Q: What does r²SCAN give for tetragonal Zn2MnWN4 (space group I-42m)?
A: The N NQCC (absolute value) is 0.723 MHz and the highest nuclear quadrupole resonance frequency of nitrogen is 0.694 MHz.

Task: estimate the r²SCAN result for TiMn2Co5 (space group I4/mmm).
Answer: Mn NQCC (absolute value) 6.60 MHz and highest nuclear quadrupole resonance frequency of manganese 1.98 MHz

Q: What does r2SCAN+U give for NbVO4 (space group C2221)?
A: The V NQCC (absolute value) is 7.03 MHz and the highest nuclear quadrupole resonance frequency of vanadium is 1.46 MHz.

Task: estimate the r2SCAN+U result for orthorhombic CaCuMg14O16 (space group Pmmm).
Answer: Cu NQCC (absolute value) 102 MHz and highest nuclear quadrupole resonance frequency of copper 54.7 MHz

Task: estimate the r2SCAN+rVV10 result for monoclinic ZrGeCl6 (space group C2/m).
Answer: Ge NQCC (absolute value) 19.1 MHz and highest nuclear quadrupole resonance frequency of germanium 3.16 MHz

Task: estimate the r²SCAN result for rhombohedral La2CrAl3 (space group R-3m).
Answer: Cr NQCC (absolute value) 2.49 MHz, highest nuclear quadrupole resonance frequency of chromium 1.24 MHz, principal component of the electric field gradient at the aluminum site 1.63 ×10²¹ V/m², η_Q(Al) 0.89, Al NQCC (absolute value) 5.80 MHz and highest nuclear quadrupole resonance frequency of aluminum 1.56 MHz

Task: estimate the r²SCAN result for tetragonal Ag2MnGaS4 (space group I-4).
Answer: Ga NQCC (absolute value) 1.60 MHz, highest nuclear quadrupole resonance frequency of gallium 0.798 MHz, principal component of the electric field gradient at the sulfur site 5.52 ×10²¹ V/m², η_Q(S) 0.07, S NQCC (absolute value) 9.26 MHz and highest nuclear quadrupole resonance frequency of sulfur 4.63 MHz

Q: What does r2SCAN+rVV10 give for trigonal NaMgScCl6 (space group P-31c)?
A: The Mg NQCC (absolute value) is 0.218 MHz, the highest nuclear quadrupole resonance frequency of magnesium is 0.065 MHz, the principal component of the electric field gradient at the scandium site is 0.26 ×10²¹ V/m², the η_Q(Sc) is 0.00, the Sc NQCC (absolute value) is 1.41 MHz and the highest nuclear quadrupole resonance frequency of scandium is 0.302 MHz.

Q: What does r²SCAN give for Sr2NiAgN (space group P4/mmm)?
A: The N NQCC (absolute value) is 0.706 MHz and the highest nuclear quadrupole resonance frequency of nitrogen is 0.530 MHz.

Q: What does r2SCAN+rVV10 give for monoclinic AcPdScTe3 (space group P21/m)?
A: The Sc NQCC (absolute value) is 5.49 MHz, the highest nuclear quadrupole resonance frequency of scandium is 1.14 MHz, the principal component of the electric field gradient at the actinium site is 13.7 ×10²¹ V/m² and the η_Q(Ac) is 0.29.

Task: estimate the r2SCAN+rVV10 result for monoclinic cobaltous sulfide (space group C2/m).
Answer: S NQCC (absolute value) 1.31 MHz and highest nuclear quadrupole resonance frequency of sulfur 0.660 MHz

Task: estimate the r2SCAN+rVV10 result for Cs2Na2ZnAs2 (space group R-3m).
Answer: Na NQCC (absolute value) 3.46 MHz, highest nuclear quadrupole resonance frequency of sodium 1.73 MHz, principal component of the electric field gradient at the zinc site -15.1 ×10²¹ V/m², η_Q(Zn) 0.00, Zn NQCC (absolute value) 44.7 MHz and highest nuclear quadrupole resonance frequency of zinc 13.4 MHz

Q: What does r²SCAN give for tetragonal Sc2MgIn9 (space group P4/mmm)?
A: The Mg NQCC (absolute value) is 1.33 MHz and the highest nuclear quadrupole resonance frequency of magnesium is 0.399 MHz.

Task: estimate the r²SCAN result for rhombohedral Sc4Co2RuSn (space group R-3m).
Answer: Ru NQCC (absolute value) 60.5 MHz, highest nuclear quadrupole resonance frequency of ruthenium 18.2 MHz, principal component of the electric field gradient at the tin site -4.09 ×10²¹ V/m² and η_Q(Sn) 0.00

Q: What does r²SCAN give for rhombohedral RbPd2S3 (space group R-3m)?
A: The S NQCC (absolute value) is 7.02 MHz and the highest nuclear quadrupole resonance frequency of sulfur is 3.73 MHz.

Q: What does r2SCAN+rVV10 give for monoclinic C14H11Cl2NO (space group Cc)?
A: The N NQCC (absolute value) is 3.46 MHz and the highest nuclear quadrupole resonance frequency of nitrogen is 2.91 MHz.

Q: What does r²SCAN give for monoclinic Na3MnCr2Se6 (space group C2/m)?
A: The Cr NQCC (absolute value) is 3.18 MHz and the highest nuclear quadrupole resonance frequency of chromium is 1.68 MHz.

Q: What does r2SCAN+rVV10 give for monoclinic C18H13NO (space group C2/c)?
A: The N NQCC (absolute value) is 5.50 MHz and the highest nuclear quadrupole resonance frequency of nitrogen is 4.14 MHz.

Q: What does r²SCAN give for Sr2MgAu4Sn3 (space group P-4m2)?
A: The Mg NQCC (absolute value) is 2.51 MHz and the highest nuclear quadrupole resonance frequency of magnesium is 0.753 MHz.

Q: What does r2SCAN+rVV10 give for tetragonal Rb2CaCdAs2 (space group P-4m2)?
A: The As NQCC (absolute value) is 130 MHz and the highest nuclear quadrupole resonance frequency of arsenic is 70.5 MHz.

Task: estimate the r2SCAN+U+rVV10 result for monoclinic K2VBr5 (space group C2).
Answer: V NQCC (absolute value) 12.0 MHz and highest nuclear quadrupole resonance frequency of vanadium 2.58 MHz

Task: estimate the r²SCAN result for monoclinic ZrTi2Mn9 (space group C2/m).
Answer: Ti NQCC (absolute value) 7.36 MHz and highest nuclear quadrupole resonance frequency of titanium 1.56 MHz

Task: estimate the r²SCAN result for hexagonal SrAu3Ga (space group P63/mmc).
Answer: Ga NQCC (absolute value) 11.6 MHz and highest nuclear quadrupole resonance frequency of gallium 5.80 MHz

Task: estimate the r2SCAN+rVV10 result for orthorhombic CdSnSbP (space group I212121).
Answer: Sb NQCC (absolute value) 334 MHz, highest nuclear quadrupole resonance frequency of antimony 92.5 MHz, principal component of the electric field gradient at the phosphorus site -6.38 ×10²¹ V/m² and η_Q(P) 0.63